Simulation summary

[r2SCAN] Mg4HfPd5 (space group P4/mmm): bulk modulus B = 88 GPa
[r2SCAN+rVV10] YSbF8 (space group P21), no spin: average volume per atom = 16.4 Å³ per atom
[r2SCAN] MgTiIrPt (space group No. 119): density of states within about 0.2 eV of the Fermi energy = 0.275 states/eV per atom, ⟨vF⟩ = 6.641 10⁵ m/s, isotropically averaged Drude plasma energy = 4.715 eV, ħω_p,ab = 1.497 eV, Drude plasma frequency for light polarized along c = 7.888 eV, (ρλ)_avg over directions = 15.47 10⁻¹⁶ Ω m²
[r2SCAN] MgHgC4N4S4 (space group No. 82): lowest ω_opt(Γ) (< 0 if imaginary) = 34.36 cm⁻¹, average high-frequency dielectric constant = 3.245, long-wavelength index of refraction (isotropic average) = 1.801, extraordinary minus ordinary refractive index = -0.168
[r2SCAN] Y2RhSi3 (space group No. 69): abs. cross section per particle volume (small sphere in water, 400–700 nm) = 13 μm²/μm³, abs. cross section per particle volume (small sphere in water, 700–1350 nm) = 5.7 μm²/μm³
[r2SCAN+rVV10] NaHgCl3 (space group Pnma): formation energy = -1.32 eV per atom
[r2SCAN+rVV10] RbSrAcCl6 (space group P-31c): Sr NQCC (absolute value) = 14.4 MHz, highest-frequency Sr NQR line = 2.40 MHz, principal EFG component Vzz at the Ac site = 12.3 ×10²¹ V/m², actinium electric field gradient (EFG) asymmetry parameter = 0.00, principal EFG component Vzz at the Cl site = -2.26 ×10²¹ V/m², chlorine electric field gradient (EFG) asymmetry parameter = 0.49
[r2SCAN] Si5Ge6C (space group No. 156), uniaxial [0001] strain of -1.5%: strain averaged over the two transverse directions = 0.265 %
[r2SCAN+rVV10] KTlNbCl6 (space group No. 163): density-of-states mass of conduction electrons = 3.5 m_0, effective density of states at the conduction band edge at 300 K = 1.6e+20 cm^-3, spacing of the two lowest conduction bands in the spin channel of the CBM = 0.00 eV, opposite-spin CB edge relative to the overall CB minimum = 0.46 eV, effective hole mass = 6.3 m_0, m*_DOS,h = 5.3 m_0
[r2SCAN+U] CuMg14CoO16 (space group Pmmm): average electron effective mass = 2.20 m_0
[HSE06] MgY2Au (space group P4/mmm): average volume per atom = 25.0 Å³ per atom
[r2SCAN+rVV10] R-3m RbHoO2(0001) on P63/mmc InGaO3(10-10): work of separation = 0.403 J/m², shortest nearest-neighbour distance across the interface = 3.21 angstrom, interface dipole potential = -2.92 eV
[DD-r2SCANH] Zn4InGaO7 (space group No. 194): calculated smallest valence-to-conduction band gap at the same k-point = 3.746 eV
[LDA] spinel CdCr2O4 (space group Fd-3m): highest Γ-point phonon frequency including LO-TO splitting = 682 cm⁻¹
[r2SCAN] amorphous Si0.64Al0.36O1.49N0.22 (remark: a learned potential made the glass): calculated Eg including tail states = 3.953 eV
[r2SCAN] ZrFe6Ga6 (space group No. 71): principal EFG component Vzz at the Zr site = -3.54 ×10²¹ V/m², zirconium electric field gradient (EFG) asymmetry parameter = 0.23, Zr NQCC (absolute value) = 15.1 MHz, highest-frequency Zr NQR line = 4.47 MHz
[r2SCAN] YPt2O4 (space group No. 88): ħω_p = 3.64 eV, vF,rms = 5.14 ×10⁵ m/s, product of resistivity and mean free path = 26.7 ×10⁻¹⁶ Ω m², minimum plasma energy ħω_p = 0.30 eV, maximum plasma energy ħω_p = 4.46 eV, ρ0λ along the best axis = 18.0 ×10⁻¹⁶ Ω m²
[r2SCAN] Zr7O11N2 (space group No. 1) (remark: signs depend on the cell's orientation): r33^ion = -1.34 pm/V, r23^ion = 1.51 pm/V, r13^ion = 1.47 pm/V, r51^ion = 1.05 pm/V, r11^ion = -1.02 pm/V, r42^ion = 0.50 pm/V
[r2SCAN] A15 Mo3Pt: ⟨q_Bader⟩(Mo) = 0.48 e, ⟨q_Bader⟩(Pt) = -1.43 e
[r2SCAN+U] Li2VF5 (space group No. 15): Li–F nearest-neighbor distance = 1.87 angstrom, V–F nearest-neighbor distance = 1.91 angstrom
[r2SCAN] Ag2CdSiTeSe3 (space group No. 8): powder d_eff = 43.1 pm/V, max. d_SHG (all polarizations parallel) = 102 pm/V, Miller's delta = 0.141 pm/V
[HSE06] MgHfAu2 (space group No. 225): formation energy = -0.57 eV per atom
[PBEsol] La4BiSbAsTe (space group No. 2): density of states within about 0.4 eV of the Fermi energy = 0.343 states/eV per atom, ΔH_mix relative to La4BiAs2Te (P-1) and La4BiSb2Te (P-1) = -4.183 meV/atom
[r2SCAN] MgAgAs-type ErPtSb (100) surface, terminated by ErSb over Pt: work function Φ = 3.08 eV